First-principles data

We ran DFT (r2SCAN) on HfPt₂SSe₅ (P3m1) and found that its calculated band gap Eg is 0.34 eV.
We ran hybrid DFT (HSE06) on AgTcF₅ (C2/c) and found that its calculated band gap Eg is 3.18 eV.
When DyCuSn (P6₃mc) is calculated with hybrid DFT (HSE06) (remark: 4f levels left out), the calculated band gap Eg is 0.00 eV.
We ran hybrid DFT (HSE06) on CdSb₂ (I4₁22) and found that its calculated band gap Eg is 0.41 eV.
When Tl₂HgZrCl₆ (R3) is calculated with hybrid DFT (HSE06), the calculated band gap Eg is 3.73 eV.
We ran hybrid DFT (HSE06) on In₄NAs₃ (R3m) (-2.4% biaxial strain in the (0001) plane, other dimensions held) and found that its calculated band gap Eg is 0.00 eV.
When TiMo₂In (Fm-3m) is calculated with DFT (r2SCAN), the calculated band gap Eg is 0.00 eV.
When Co₂Ni₂Ga₃Hg (Fmmm) is calculated with r2SCAN+rVV10, the calculated band gap Eg is 0.00 eV.
When CsTmCdTe₃ (Cmcm) (on the r2SCAN+rVV10 structure) is calculated with G₀W₀@HSE06 (remark: 4f levels left out), the calculated band gap Eg is 2.97 eV. As measured, it has a band gap of 2.01 eV (orthorhombic).
We ran hybrid DFT (HSE06) on Heusler UNi₂In and found that its calculated band gap Eg is 0.00 eV. Experiment gives it a band gap of 0 eV (MnCu2Al type, a metal, no gap).
We ran AM05 on TaPdIn (Cmcm) and found that its calculated band gap Eg is 0.00 eV.
When AsF₄ (P1) (at 6 GPa) is calculated with DD-r2SCANH+SOC, the calculated band gap Eg is 8.30 eV.
When K₂AgPdF₆ (Fm-3m) is calculated with hybrid DFT (HSE06), the calculated band gap Eg is 0.00 eV.
When AgBSe₂ (Cc) (at 8 GPa) is calculated with N12-SX, the calculated band gap Eg is 0.81 eV.
We ran hybrid DFT (HSE06) on DyHo₂YN₄ (P2/m) (remark: 4f levels left out) and found that its calculated band gap Eg is 0.93 eV.
We ran RS-DDH on Cs3TeH (Pm-3m) and found that its calculated band gap Eg is 3.60 eV.
When Rb₃MnCl₇ (P4/mbm) is calculated with hybrid DFT (HSE06), the calculated band gap Eg is 1.85 eV.
We ran DFT (LDA) on Al₂BAs₃ (P3m1) (+1% biaxial strain in the (0001) plane) and found that its calculated band gap Eg is 0.36 eV.
We ran HSEsol on La₃Ni₂N₆ (I4/mmm) (remark: not the ground state; doubtful) and found that its calculated band gap Eg is 0.00 eV.
When PtTeS (P3m1) is calculated with r2SCAN+rVV10, the calculated band gap Eg is 0.00 eV.
When Hg₂V₃Br₈ (C2/m) is calculated with hybrid DFT (HSE06), the calculated band gap Eg is 0.21 eV.
We ran hybrid DFT (HSE06) on C15H12FN3O2 (P-1) and found that its calculated band gap Eg is 3.63 eV.
We ran optB88-vdW on TaRh₃ (P6₃/mmc) and found that its calculated band gap Eg is 0.00 eV.
When SrRuP (P4/nmm) is calculated with GAM, the calculated band gap Eg is 0.00 eV.